First-principles data

We ran DFT-r2SCAN on TaAgGa2 [P4/mmm] and found that its unit cell volume is 64.36 Å³, its number of atoms in the cell is 4 and its volume per atom is 16.09 Å³. When tungsten(VI) oxide [No. 113] is calculated with PET-OMAD-S (machine-learned potential), the unit cell volume is 222.9 Å³ and the number of atoms in the cell is 16. When NaNbO3 [R3m] is calculated with revPBE, the unit cell volume (hexagonal axes, 15 atoms) is 195.3 Å³ and the volume per atom is 13.02 Å³. We ran r2SCAN0 on sodium thorium fluoride (Na2ThF6) [No. 150] and found that its unit cell volume is 115.9 Å³ and its number of atoms in the cell is 9. When calcium cyanamide [No. 12] is calculated with PET-OMAD-S (machine-learned potential), the unit cell volume is 114.1 Å³, the number of atoms in the cell is 8 and the volume per atom is 14.27 Å³. When Zn2SnSe4 [I-4] is calculated with r2SCAN+rVV10, the unit cell volume (Z = 2) is 350.8 Å³. We ran EAM (force field) on intermetallic Fe12NiPd3 [No. 221] and found that its unit cell volume (16 atoms) is 194.9 Å³ and its volume per atom is 12.18 Å³. We ran GFN1-xTB (tight binding) on Ge2C3 [No. 160] and found that its unit cell volume (hexagonal axes) is 345.8 Å³ and its number of atoms in the cell is 30. We ran DFT-r2SCAN on silver [No. 139] and found that its unit cell volume is 34.80 Å³ and its number of atoms in the cell is 2. We ran MACE-MPA-0 (machine-learned potential) on molybdenum silicide (Mo3Si4) [No. 139] and found that its unit cell volume (Z = 2) is 193.0 Å³ and its volume per atom is 13.79 Å³. When intermetallic Fe4Co3Pt [No. 65] is calculated with EAM (force field), the unit cell volume is 183.0 Å³, the number of formula units Z is 2 and the volume per atom is 11.43 Å³. We ran DFT-r2SCAN on MgBr2 [P-3m1] and found that its unit cell volume is 84.00 Å³ and its number of formula units Z is 1. When tantalum tungsten sulfide (Ta3WS8) [No. 8] is calculated with r2SCAN+rVV10, the unit cell volume (Z = 2) is 459.6 Å³. We ran DFT-r2SCAN on FeNiAs [P-62m] and found that its unit cell volume (9 atoms) is 115.9 Å³ and its volume per atom is 12.88 Å³. When Cu2HgSnS2Se2 [No. 42] is calculated with DFT-PBEsol, the unit cell volume is 717.5 Å³ and the number of atoms in the cell is 32. When rhombohedral nickel carbide is calculated with MACE-MPA-0 (machine-learned potential), the unit cell volume (hexagonal axes, Z = 6) is 234.6 Å³.